{"formula": "S in a 1.9 µm thick Si layer doped to 2 × 10¹⁴ cm⁻³", "xc": "VASP (PBE, one k-point)", "VBM-referenced energy of the first level [eV]": 0.350, "energy distance from the last level up to the conduction band [eV]": 0.451}